Simulation summary

r2SCAN meta-GGA gives tetragonal Y₂TiInN (P4/mmm) a reflectivity (450 nm) of 46 %, a reflectivity (550 nm) of 47 %, a reflectivity (633 nm) of 50 % and a reflectivity (650 nm) of 51 %.
r2SCAN meta-GGA predicts that monoclinic Cu₈Au₂Si (C2/m) has a reflectivity (450 nm) of 54 %, a reflectivity (550 nm) of 62 %, a reflectivity (633 nm) of 74 % and a reflectivity (650 nm) of 77 %.
r2SCAN meta-GGA predicts that tetragonal BaSn₂ (I4₁/amd) has a reflectivity (450 nm) of 41 %, a reflectivity (550 nm) of 39 %, a reflectivity (633 nm) of 39 % and a reflectivity (650 nm) of 42 %.
r2SCAN+U gives tetragonal CrRhO₄ (I4₁md) a reflectivity (450 nm) of 25 %, a reflectivity (550 nm) of 19 %, a reflectivity (633 nm) of 20 % and a reflectivity (650 nm) of 22 %.